Simulation summary

At the PBE level, CdPdTe [F-43m] shows a unit cell volume of 279.8 Å³, a number of atoms in the cell of 12 and a volume per atom of 23.32 Å³.
At the PBE level, PbZrO3 [Amm2] shows a unit cell volume (Z = 2) of 149.0 Å³ and a volume per atom of 14.90 Å³.
According to r²SCAN, In10Sn6S21 [P1] has a unit cell volume (Z = 2) of 1714 Å³ and a volume per atom of 23.16 Å³.
According to r²SCAN, CrV2O7 [P-1] has a conventional cell volume (20 atoms) of 318.0 Å³.
At the r²SCAN level, Li2Sr3Sc2O5Te2 [I4/mmm] shows a volume of the conventional unit cell (Z = 2) of 500.4 Å³ and a volume per atom of 17.87 Å³.
According to r²SCAN, SrAl2PbO6 [I-42m] has a volume of the unit cell of 212.0 Å³, a number of formula units Z of 2 and a volume per atom of 10.60 Å³.
According to r²SCAN, Ho8PdCu8Pb7 [Fmm2] has a volume of the conventional unit cell of 2080 Å³ and a number of atoms in the cell of 96.
At the r2SCAN+rVV10 level, BP [P6_3/mmc] shows a cell volume of 64.82 Å³, a number of formula units Z of 2 and a volume per atom of 16.20 Å³.
At the r²SCAN level, Zr5SnSb3 [P6_3/mcm] shows a volume of the conventional unit cell of 398.2 Å³, a number of formula units Z of 2 and a volume per atom of 22.12 Å³.
According to r²SCAN, wurtzite GaP [P6_3mc] has a unit cell volume (4 atoms) of 80.95 Å³ and a volume per atom of 20.24 Å³.
According to HSE06, Au3TaSSe3 [R3m] has a cell volume V (hexagonal axes) of 671.7 Å³ and a number of atoms in the cell of 24.
At the r2SCAN+rVV10 level, RbGeBr3 [P2_1/m] shows a conventional cell volume (Z = 2) of 338.1 Å³.
At the PBE level, Nb3Zr2N5 [C2/m] shows a unit cell volume (Z = 2) of 226.3 Å³.
According to r²SCAN, green phase BaSm2CuO5 has a conventional cell volume (36 atoms) of 519.5 Å³.
At the SevenNet-0 (machine-learned potential) level, BaAuSeF [P4/nmm] shows a cell volume (8 atoms) of 182.2 Å³.
At the PET-OMat-S (machine-learned potential) level, Zn5SSe4 [R3m] shows a cell volume (hexagonal axes, 30 atoms) of 687.6 Å³.